Computed values

Ag2PbNpBr8 in P-1; r2SCAN+rVV10 shifted to the HSE06 gap; computed onset energy in excess of the band gap E$_g$: 0.24 eV; E$_{onset}$ (direct absorption, α = 10/μm): 4.26 eV; direct absorption coefficient at 589 nm: 1.6 per μm; ideal PCE at 0.5 μm absorber thickness (direct transitions only): 19.5 %
Ag$_2$AtF·H$_2$O in No. 4; r2SCAN shifted to the HSE06 gap+SOC; computed onset energy in excess of the band gap E$_g$: 0.01 eV; E$_{onset}$ (direct absorption, α = 10/μm): 2.04 eV; direct absorption coefficient at 589 nm: 12 per μm; ideal PCE at 0.5 μm absorber thickness (direct transitions only): 31.7 %
thallium niobium bromide Tl$_2$NbBr$_6$ in No. 14; r2SCAN+rVV10 shifted to the HSE06 gap; computed onset energy in excess of the band gap E$_g$: 0.18 eV; E$_{onset}$ (direct absorption, α = 10/μm): 1.47 eV; direct absorption coefficient at 589 nm: 0.00 per μm; ideal PCE at 0.5 μm absorber thickness (direct transitions only): 13.6 %
Cu$_3$S$_2$Se$_2$V in No. 35; r2SCAN shifted to the HSE06 gap; computed onset energy in excess of the band gap E$_g$: 0.56 eV; E$_{onset}$ (direct absorption, α = 10/μm): 2.50 eV; direct absorption coefficient at 589 nm: 0.00 per μm; ideal PCE at 0.5 μm absorber thickness (direct transitions only): 11.5 %
Ba2N2Te in C2/c; r2SCAN+rVV10 shifted to the HSE06 gap; computed onset energy in excess of the band gap E$_g$: 0.08 eV; E$_{onset}$ (direct absorption, α = 10/μm): 1.59 eV; ideal PCE at 0.5 μm absorber thickness (direct transitions only): 30.7 %
CsFeO4 in Pnma; r2SCAN+U shifted to the HSE06 gap; computed onset energy in excess of the band gap E$_g$: 0.02 eV; E$_{onset}$ (direct absorption, α = 10/μm): 1.81 eV; direct absorption coefficient at 589 nm: 13 per μm; ideal PCE at 0.5 μm absorber thickness (direct transitions only): 18.2 %
cesium bismuth sulfide CsBi$_3$S$_5$ in No. 62; r2SCAN+rVV10 shifted to the HSE06 gap; computed onset energy in excess of the band gap E$_g$: 0.21 eV; E$_{onset}$ (direct absorption, α = 10/μm): 2.58 eV; direct absorption coefficient at 589 nm: 0.25 per μm; ideal PCE at 0.5 μm absorber thickness (direct transitions only): 16.6 %
zinc tin selenide Zn$_2$SnSe$_4$ in No. 121; r2SCAN+rVV10 shifted to the HSE06 gap; computed onset energy in excess of the band gap E$_g$: 0.05 eV; E$_{onset}$ (direct absorption, α = 10/μm): 2.71 eV; direct absorption coefficient at 589 nm: 2.9 per μm; ideal PCE at 0.5 μm absorber thickness (direct transitions only): 22.1 %
Ag$_2$Ba$_2$F$_2$SeTe in No. 99; r2SCAN shifted to the HSE06 gap; computed onset energy in excess of the band gap E$_g$: 0.05 eV; E$_{onset}$ (direct absorption, α = 10/μm): 3.33 eV; direct absorption coefficient at 589 nm: 0.00 per μm; ideal PCE at 0.5 μm absorber thickness (direct transitions only): 15.7 %
Fe6OF11 in P1; r2SCAN+U shifted to the HSE06 gap; computed onset energy in excess of the band gap E$_g$: 0.16 eV; E$_{onset}$ (direct absorption, α = 10/μm): 3.48 eV; direct absorption coefficient at 589 nm: 0.12 per μm; ideal PCE at 0.5 μm absorber thickness (direct transitions only): 7.2 %
Sc6RhO12 in R-3; r2SCAN shifted to the HSE06 gap; computed onset energy in excess of the band gap E$_g$: 0.08 eV; E$_{onset}$ (direct absorption, α = 10/μm): 1.60 eV; direct absorption coefficient at 589 nm: 31 per μm; ideal PCE at 0.5 μm absorber thickness (direct transitions only): 30.1 %
silver bismuth sulfide AgBiS$_2$ in No. 166; r2SCAN shifted to the HSE06 gap; computed onset energy in excess of the band gap E$_g$: 0.74 eV; E$_{onset}$ (direct absorption, α = 10/μm): 2.22 eV; direct absorption coefficient at 589 nm: 2.1 per μm; ideal PCE at 0.5 μm absorber thickness (direct transitions only): 12.6 %